Simulation summary

crystal & symmetry & method & result \\
\hline
Fe(BC$_{4}$N$_{4}$)$_{2}$·2H$_{2}$O & I$\bar{4}$2d, No. 122 & r2SCAN+rVV10 & average Bader volume per Fe atom 9.0 Å³; average Bader volume per B atom 2.0 Å³; average Bader volume per C atom 12.1 Å³; average Bader volume per O atom 19.6 Å³; average Bader volume per N atom 21.2 Å³; average Bader volume per H atom 1.7 Å³ \\
In$_{3}$NpBr$_{6}$ & P2$_{1}$/c, No. 14 & r2SCAN+U & average Bader volume per In atom 32.8 Å³; average Bader volume per Np atom 22.2 Å³; average Bader volume per Br atom 40.8 Å³ \\
CuAu$_{6}$In$_{3}$ & R$\bar{3}$, No. 148 & r2SCAN & average Bader volume per Cu atom 12.8 Å³; average Bader volume per Au atom 20.8 Å³; average Bader volume per In atom 17.2 Å³ \\
Sc$_{3}$MgC & P6$_{3}$/mmc, No. 194 & r2SCAN & average Bader volume per Sc atom 16.0 Å³; average Bader volume per Mg atom 37.5 Å³; average Bader volume per C atom 18.5 Å³ \\
Ta$_{6}$FeRu$_{5}$ & Immm, No. 71 & r2SCAN & average Bader volume per Ta atom 13.7 Å³; average Bader volume per Fe atom 13.3 Å³; average Bader volume per Ru atom 18.1 Å³ \\
RbNa$_{2}$BiCl$_{6}$ & R3, No. 146 & r2SCAN+rVV10 & average Bader volume per Rb atom 28.6 Å³; average Bader volume per Na atom 9.1 Å³; average Bader volume per Bi atom 21.2 Å³; average Bader volume per Cl atom 35.6 Å³ \\
PtCuSi & F$\bar{4}$3m, No. 216 & r2SCAN & average Bader volume per Pt atom 22.3 Å³; average Bader volume per Cu atom 11.8 Å³; average Bader volume per Si atom 9.7 Å³ \\
Mg$_{2}$Rh$_{5}$GaP$_{2}$ & P4/mbm, No. 127 & r2SCAN & average Bader volume per Mg atom 5.5 Å³; average Bader volume per Rh atom 18.5 Å³; average Bader volume per Ga atom 13.4 Å³; average Bader volume per P atom 13.3 Å³ \\
La$_{3}$Co$_{2}$ & R$\bar{3}$c, No. 167 & r2SCAN & average Bader volume per La atom 28.7 Å³; average Bader volume per Co atom 23.9 Å³ \\
La$_{6}$CoTe$_{2}$ & P$\bar{6}$2m, No. 189 & r2SCAN+rVV10 & average Bader volume per La atom 28.2 Å³; average Bader volume per Co atom 24.9 Å³; average Bader volume per Te atom 36.8 Å³ \\
Y$_{6}$Mg$_{5}$Bi & Immm, No. 71 & r2SCAN & average Bader volume per Y atom 22.8 Å³; average Bader volume per Mg atom 29.4 Å³; average Bader volume per Bi atom 45.7 Å³ \\
ZrPdCuGa & F-43m & r2SCAN & average Bader volume per Zr atom 13.3 Å³; average Bader volume per Pd atom 19.4 Å³; average Bader volume per Cu atom 14.6 Å³; average Bader volume per Ga atom 15.4 Å³ \\
C7H8Cl3N & P21/c & r2SCAN+rVV10 & average Bader volume per C atom 9.6 Å³; average Bader volume per H atom 5.1 Å³; average Bader volume per N atom 13.4 Å³; average Bader volume per Cl atom 30.1 Å³ \\
Ta$_{5}$Ru$_{6}$Al & Immm, No. 71 & r2SCAN & average Bader volume per Ta atom 13.3 Å³; average Bader volume per Ru atom 18.6 Å³; average Bader volume per Al atom 5.9 Å³ \\
Ni15Ge4Si & P4/mmm & r2SCAN & average Bader volume per Ni atom 10.5 Å³; average Bader volume per Ge atom 12.3 Å³; average Bader volume per Si atom 10.8 Å³ \\
Cs$_{3}$ZnBr$_{5}$ & I4/mcm, No. 140 & r2SCAN+rVV10 & average Bader volume per Cs atom 38.6 Å³; average Bader volume per Zn atom 13.5 Å³; average Bader volume per Br atom 41.9 Å³ \\
KZnSbSe$_{3}$ & P2$_{1}$/m, No. 11 & r2SCAN+rVV10 & average Bader volume per K atom 21.4 Å³; average Bader volume per Zn atom 14.2 Å³; average Bader volume per Sb atom 23.1 Å³; average Bader volume per Se atom 35.6 Å³ \\
SrAu$_{2}$ZnGa$_{2}$ & P$\bar{3}$m1, No. 164 & r2SCAN & average Bader volume per Sr atom 19.9 Å³; average Bader volume per Au atom 26.8 Å³; average Bader volume per Zn atom 13.7 Å³; average Bader volume per Ga atom 18.5 Å³ \\
Ni$_{9}$S$_{8}$ & Fm$\bar{3}$m, No. 225 & r2SCAN & average Bader volume per Ni atom 11.0 Å³; average Bader volume per S atom 18.9 Å³ \\
Ba$_{6}$Sb$_{2}$PBr$_{3}$ & C2/m, No. 12 & r2SCAN+rVV10 & average Bader volume per Ba atom 30.9 Å³; average Bader volume per Sb atom 57.8 Å³; average Bader volume per P atom 45.2 Å³; average Bader volume per Br atom 45.1 Å³ \\
K3Pa2PuSe6 & C2/m & r2SCAN+rVV10 & average Bader volume per K atom 21.1 Å³; average Bader volume per Pa atom 22.5 Å³; average Bader volume per Pu atom 22.7 Å³; average Bader volume per Se atom 36.7 Å³ \\
Sc$_{3}$Ru$_{3}$Ge$_{2}$Si & P$\bar{6}$2m, No. 189 & r2SCAN & average Bader volume per Sc atom 10.1 Å³; average Bader volume per Ru atom 19.9 Å³; average Bader volume per Ge atom 20.2 Å³; average Bader volume per Si atom 11.3 Å³ \\
YPt6Sb & P4/mmm & r2SCAN & average Bader volume per Y atom 12.1 Å³; average Bader volume per Pt atom 18.0 Å³; average Bader volume per Sb atom 15.1 Å³ \\
Ca3LaV4O12 & Pm & r2SCAN+U & average Bader volume per Ca atom 11.4 Å³; average Bader volume per La atom 16.6 Å³; average Bader volume per V atom 6.9 Å³; average Bader volume per O atom 12.0 Å³ \\
Mg$_{3}$Pt$_{12}$Si & P4/mmm, No. 123 & r2SCAN & average Bader volume per Mg atom 4.9 Å³; average Bader volume per Pt atom 17.9 Å³; average Bader volume per Si atom 10.4 Å³ \\
Ba4RhAg2 & C2/m & r2SCAN & average Bader volume per Ba atom 38.5 Å³; average Bader volume per Rh atom 41.8 Å³; average Bader volume per Ag atom 37.9 Å³ \\
V$_{3}$Ni$_{2}$Pd$_{2}$As$_{4}$ & Pm, No. 6 & r2SCAN & average Bader volume per V atom 10.8 Å³; average Bader volume per Ni atom 12.1 Å³; average Bader volume per Pd atom 17.3 Å³; average Bader volume per As atom 19.0 Å³ \\
RaCeAgSe$_{3}$ & Cmcm, No. 63 & r2SCAN+rVV10 & average Bader volume per Ag atom 20.9 Å³; average Bader volume per Ra atom 31.2 Å³; average Bader volume per Ce atom 20.9 Å³; average Bader volume per Se atom 33.9 Å³ \\
PdSBr$_{3}$ & C2/c, No. 15 & r2SCAN+rVV10 & average Bader volume per Pd atom 14.8 Å³; average Bader volume per S atom 25.0 Å³; average Bader volume per Br atom 32.3 Å³ \\
TiMnCo$_{2}$Pt$_{2}$Al$_{2}$ & P$\bar{4}$m2, No. 115 & r2SCAN & average Bader volume per Ti atom 8.9 Å³; average Bader volume per Mn atom 10.4 Å³; average Bader volume per Co atom 14.3 Å³; average Bader volume per Pt atom 24.8 Å³; average Bader volume per Al atom 5.9 Å³ \\
Ba$_{2}$B$_{12}$H$_{12}$ & Fm$\bar{3}$, No. 202 & r2SCAN & average Bader volume per Ba atom 28.7 Å³; average Bader volume per B atom 6.6 Å³; average Bader volume per H atom 12.2 Å³ \\
NaClO$_{4}$·H$_{2}$O & C2/c, No. 15 & r2SCAN & average Bader volume per Na atom 8.4 Å³; average Bader volume per H atom 2.2 Å³; average Bader volume per Cl atom 5.4 Å³; average Bader volume per O atom 17.9 Å³ \\